Simulation summary

NiPd4Cu5 (P4/mmm, no. 123) by r2SCAN+SOC → magnetic polarization J (spin only) 0.07 T